HSE06+D3 predicts that IrPSe (space group P2₁3) has a formation enthalpy of -0.90 eV/atom.